[HSE06 hybrid DFT] SbTeZn2 (No. 38): volume of the unit cell = 192.5 Å³, number of atoms in the cell = 8
[r2SCAN meta-GGA] Pt3S8Se6Ta3W (No. 147): volume of the unit cell = 469.6 Å³, number of atoms in the cell = 21
[r2SCAN meta-GGA] CLu2 (No. 166): volume of the unit cell (hexagonal axes, Z = 3) = 185.0 Å³
[PET-OMat-S (machine-learned potential)] LuCuNO (P4/mmm): volume of the unit cell = 47.15 Å³, number of formula units Z = 1
[MACE-MPA-0 (machine-learned potential)] CdCoF4 (No. 123): volume of the unit cell (6 atoms) = 73.81 Å³, volume per atom = 12.30 Å³
[DFT (PBEsol)] AsMg2PSr (No. 65): volume of the unit cell = 458.9 Å³, number of atoms in the cell = 20
[r2SCAN+D3(BJ)] Sn2O3 (P21/c): volume of the unit cell = 277.2 Å³, number of atoms in the cell = 20
[PET-OMat-S+D3(BJ) (machine-learned potential)] orthorhombic BaO3Ti: volume of the unit cell = 131.4 Å³, number of atoms in the cell = 10
[PBE+D3] zinc-blende AlP (No. 216): volume of the unit cell = 164.5 Å³, number of atoms in the cell = 8, volume per atom = 20.57 Å³
[DFT (PBE)] PbSSeSn (No. 160): volume of the unit cell (hexagonal axes, Z = 3) = 330.8 Å³
[SG4] BiInSb2Te6 (No. 44): volume of the unit cell (Z = 2) = 613.0 Å³, volume per atom = 30.65 Å³
[GFN1-xTB (tight binding)] Al4As2PSb (No. 121): volume of the unit cell (16 atoms) = 356.6 Å³, volume per atom = 22.29 Å³
[r2SCAN meta-GGA] TiInBr6 (R-3): volume of the unit cell (hexagonal axes, Z = 3) = 687.9 Å³
[rev-vdW-DF2] ordered In0.25Ga0.75S (No. 160): volume of the unit cell (hexagonal axes, 24 atoms) = 551.7 Å³
[r2SCAN meta-GGA] Co5In (P-62m): volume of the unit cell (Z = 1) = 74.22 Å³
[DFT (PBEsol)] Hf2S7SeZr2 (No. 8): volume of the unit cell = 544.6 Å³, number of atoms in the cell = 24, volume per atom = 22.69 Å³
[EAM (force field)] Al2Mo5 (No. 166): volume of the unit cell (hexagonal axes, 21 atoms) = 344.6 Å³, volume per atom = 16.41 Å³
[r2SCANh] Bi2CuNaTe4 (No. 160): volume of the unit cell (hexagonal axes, 24 atoms) = 751.7 Å³
[PET-OMAD-S (machine-learned potential)] Cd2HgMg3S8Zn2 (No. 5): volume of the unit cell (32 atoms) = 719.1 Å³, volume per atom = 22.47 Å³
[DFT-LDA] ordered Sn0.5Si0.5C (No. 115): volume of the unit cell (4 atoms) = 50.45 Å³
[r2SCAN+U+rVV10] Cl6CrInRb (No. 5): volume of the unit cell (Z = 2) = 531.0 Å³
[r2SCAN+rVV10] MnPaSe4Tl (No. 11): volume of the unit cell = 378.4 Å³, number of atoms in the cell = 14, volume per atom = 27.03 Å³
[r2SCAN meta-GGA] Al5PdPtSr (No. 44): volume of the unit cell = 303.0 Å³, number of atoms in the cell = 16, volume per atom = 18.94 Å³
[r2SCAN+rVV10] Cs2Li2NiPdSe4 (No. 25): volume of the unit cell (10 atoms) = 287.6 Å³
[r2SCAN+U+rVV10] α-O4Sr2V (No. 139): volume of the unit cell (Z = 2) = 185.6 Å³
[DFT (PBE)] Fe4MnSi3 (No. 38): volume of the unit cell (Z = 4) = 369.3 Å³
[CHGNet 0.3.0 (machine-learned potential)] SeSn3Te2 (No. 164): volume of the unit cell = 187.0 Å³, number of atoms in the cell = 6
[r2SCAN+rVV10] Sb2Te3 (No. 166): volume of the unit cell (hexagonal axes) = 494.6 Å³, number of formula units Z = 3, volume per atom = 32.98 Å³
[HISS] Hg2S2Se2Ti (No. 42): volume of the unit cell (Z = 4) = 761.3 Å³
[r2SCAN+rVV10] BaNaNbSe4 (No. 11): volume of the unit cell (14 atoms) = 419.3 Å³
[GFN1-xTB (tight binding)] fcc Ag: volume of the unit cell (4 atoms) = 75.64 Å³
[DFT (PBEsol)] Se8SiV4 (No. 216): volume of the unit cell (52 atoms) = 989.5 Å³